DFT results

SG4 gives CaSc₂ZrO₆ [R3, No. 146] an electron effective mass of 2.63 m_e.